First-principles data

tetragonal AcGe2 (I41/amd) | the bands' velocities (r2SCAN, with PBEsol's spin-orbit correction) | plasma energy in r2SCAN, with any correction for spin-orbit coupling: 3.61 eV
ZrTaB4 (P6/mmm), spin-orbit: if heavy | the bands' velocities (r2SCAN, with PBEsol's spin-orbit correction) | plasma energy in r2SCAN, with any correction for spin-orbit coupling: 7.32 eV